Simulation summary

| crystal | space group | method | result |
|---|---|---|---|
| Y2PdAg3 | Pmm2 | r²SCAN | hyperbolic window width 0.00 eV; mean imaginary part of the interband dielectric function from 800 to 2500 nm 35 |
| Sr2Ir3AuSb4 | P-4m2 | r²SCAN | ρ × λ (worst axis) 50.8 ×10⁻¹⁶ Ω m² |